DFT results

When C<sub>Bi</sub> in cubic intermetallic Y<sub>3</sub>Au<sub>3</sub>Bi<sub>4</sub> (I-43d) is calculated with r2SCAN+rVV10 with HSE06 band edges, the zero-phonon energy for electron capture at a centre of charge 0 is 0.47 eV and the Franck-Condon shift d<sub>FC</sub> for capture of an electron by a center of charge 0 is 0.31 eV. When monoclinic C<sub>2</sub>H<sub>4</sub>N<sub>2</sub>NiSe<sub>4</sub> (P2<sub>1</sub>/c) (at the lattice parameters of C<sub>2</sub>H<sub>4</sub>N<sub>2</sub>NiS<sub>4</sub>) is calculated with HISS, the calculated smallest valence-to-conduction band gap at the same k-point is 3.031 eV.